Computed values

CsAcSeTe (R3m), -1.6% uniaxial strain along [0001]
functional: DFT (r2SCAN)
volume: 42.4 Å³/atom

Sc2FeAl4Ga2 (I4/mmm)
functional: hybrid DFT (HSE06)
volume: 17.1 Å³/atom

Mo12NbZr4SbO48 (P3)
functional: r2SCAN+rVV10
volume: 15.1 Å³/atom

Cu4Sr3Si4 (Immm)
functional: DFT (r2SCAN)
volume: 19.9 Å³/atom

Zr3In2C2Bi2 (R-3m)
functional: r2SCAN+rVV10
volume: 21.4 Å³/atom

Pd20Sr3P6 (Fm-3m)
functional: DFT (r2SCAN)
volume: 16.1 Å³/atom

Yb2Rb2SbP (P4mm)
functional: r2SCAN+rVV10
volume: 35.5 Å³/atom

Ni7Ir2Cu2 (P-1)
functional: DFT (r2SCAN)
volume: 11.5 Å³/atom

Pb3MgS4 (C2/m)
functional: DFT (PBEsol)
volume: 23.7 Å³/atom

AlMn3Cr2 (P4/mmm), +1.5% biaxial strain in the (100) plane
functional: TM
volume: 11.4 Å³/atom

Li2PaCl6 (P42/mnm)
functional: DFT (r2SCAN)
volume: 24.8 Å³/atom

Nb2Ta2SrO6 (P4/mmm)
functional: DFT (r2SCAN)
volume: 12.7 Å³/atom

InVHf2 (P4/mmm)
functional: PET-OMat-S (machine-learned potential)
volume: 20.0 Å³/atom

ScCu2O4 (I41/a)
functional: MACE-MPA-0 (machine-learned potential)
volume: 10.2 Å³/atom

LiCsSeO4 (F-43m)
functional: DFT (PBEsol)
volume: 19.3 Å³/atom

Cu2MgCe2 (P4/mbm)
functional: DFT (r2SCAN)
volume: 23.4 Å³/atom

TiMnCu2O6 (P1)
functional: r2SCAN+U
volume: 10.0 Å³/atom

Cs3Ti2ON3 (Pnma)
functional: DFT (r2SCAN)
volume: 23.2 Å³/atom

SnAg2MgS4 (P-42m)
functional: hybrid DFT (HSE06)
volume: 24.1 Å³/atom

Sr4SSe3 (P4/mmm)
functional: DFT (PBEsol)
volume: 29.1 Å³/atom

MnSrO3 (P6_3/mmc)
functional: r2SCAN+U
volume: 11.3 Å³/atom

Zn4TiSc3 (P4/mmm)
functional: DFT (r2SCAN)
volume: 17.6 Å³/atom

CaPt2InSn (P21/m)
functional: DFT (r2SCAN)
volume: 22.5 Å³/atom

La6Sb3Se2S (C2/m), +3% uniaxial strain along [010]
functional: TM
volume: 31.5 Å³/atom